{"compound": "monoclinic aluminium tantalate (AlTaO4)", "space_group": "P2/c, no. 13", "method": "r2SCAN meta-GGA", "K0 [GPa]": 231}
{"compound": "monoclinic Ni2O5S", "space_group": "C2/m, no. 12", "method": "r2SCAN+U", "K0 [GPa]": 77}
{"compound": "orthorhombic ZnDyCsSe3", "space_group": "Cmcm, no. 63", "method": "r2SCAN+rVV10", "K0 [GPa]": 30}
{"compound": "triclinic C6H16O4SSn", "space_group": "P-1, no. 2", "method": "r2SCAN+rVV10", "K0 [GPa]": 12}